## Sc₃CNS (P3̄m1)
r2SCAN results
spin polarisation at Fermi level: -14 %